DFT results

ferroelectric orthorhombic HfO₂, oxygen–hafnium divacancy by r²SCAN (remark: the host may rearrange around v_Hf–v_O(+2); a lower state of v_Hf–v_O(+2) may be missing; the host may rearrange around v_Hf–v_O(+1)) => trap level Et − Ev (2+/1+) 0.46 eV
Rb2ZnH4 in Pnma by r²SCAN => principal EFG component Vzz at the Zn site 0.69 ×10²¹ V/m², electric field gradient asymmetry η at the zinc nucleus 0.54, unsigned quadrupole coupling constant (QCC) of Zn 2.04 MHz, highest pure quadrupole resonance frequency of zinc 0.582 MHz
HoTe₂O₅Cl in P-1, triclinic by r2SCAN+rVV10 shifted to the HSE06 gap => static index of refraction (electronic only) 2.10, ε∞ 4.41, optical constant n at 589 nm 2.17, long-wavelength refractive-index anisotropy 0.131, birefringence Δn at 589 nm 0.157, Vd 22
Cu₆MnWSe₈ in P-4m2, tetragonal by r²SCAN => magnetisation μ0M 0.10 T, degree of spin polarisation at the Fermi energy 100 %